Calculated properties

Calculations on half-Heusler TiPtSn with r²SCAN yield a frequency of the strongest IR mode of 217 cm⁻¹, an absolute infrared intensity of the most intense band of 533 km/mol, a summed IR intensity ΣI_IR of 825 km/mol and a max. polar LO freq. of 239 cm⁻¹. With r²SCAN, we obtain for LaGaTeO6 [P-31c] a frequency of the strongest IR mode of 496 cm⁻¹, an absolute infrared intensity of the most intense band of 1768 km/mol, a summed IR intensity ΣI_IR of 6740 km/mol and a max. polar LO freq. of 739 cm⁻¹. Calculations on monoclinic N2 S1 Se2 Y4 [C2/m, no. 12] with r²SCAN yield a frequency of the strongest IR mode of 580 cm⁻¹, an absolute infrared intensity of the most intense band of 3193 km/mol, a summed IR intensity ΣI_IR of 8662 km/mol and a max. polar LO freq. of 694 cm⁻¹. With r2SCAN+U and HSE06, we obtain for orthorhombic RbFeCl3·2H2O [Pcca, no. 54] a frequency of the strongest IR mode of 3487 cm⁻¹, an absolute infrared intensity of the most intense band of 2093 km/mol, a summed IR intensity ΣI_IR of 7218 km/mol and a max. polar LO freq. of 3545 cm⁻¹. With r2SCAN+U and HSE06, we obtain for kröhnkite-type Na2Fe(SO4)2·2H2O a frequency of the strongest IR mode of 3345 cm⁻¹, an absolute infrared intensity of the most intense band of 4132 km/mol, a summed IR intensity ΣI_IR of 15687 km/mol and a max. polar LO freq. of 3427 cm⁻¹. Calculations on trigonal F6 Li2 Zr1 [P-31m, no. 162] with r²SCAN yield a frequency of the strongest IR mode of 320 cm⁻¹, an absolute infrared intensity of the most intense band of 1093 km/mol, a summed IR intensity ΣI_IR of 3381 km/mol and a max. polar LO freq. of 634 cm⁻¹. Calculations on monoclinic Sb2 Se3 [C2/m, no. 12] with r2SCAN+rVV10 and r2SCAN yield a frequency of the strongest IR mode of 86 cm⁻¹, an absolute infrared intensity of the most intense band of 1340 km/mol, a summed IR intensity ΣI_IR of 2864 km/mol and a max. polar LO freq. of 211 cm⁻¹.